DFT results

Formula & Symmetry & Method & Shortest Co–P distance [Å] & Shortest Ir–P distance [Å] & Shortest La–P distance [Å] \\
\hline
IrCo3La2P4 & P-4m2 & DFT-r2SCAN & 2.27 & 2.40 & 3.01 \\